ScRh4Ga3 (R-3m, rhombohedral) by r²SCAN -> cell volume (hexagonal axes, 24 atoms) 339.5 Å³
WC-type TaC (P-6m2) by PET-MAD-S 1.6 (machine-learned potential) -> cell volume 23.11 Å³, number of formula units Z 1
TiPt5 (P2/m, monoclinic) by GGA-PBEsol -> cell volume (Z = 1) 89.26 Å³, volume per atom 14.88 Å³
α-caesium lead triiodide (Pm-3m, cubic) by SCAN -> cell volume 250.6 Å³, number of atoms in the cell 5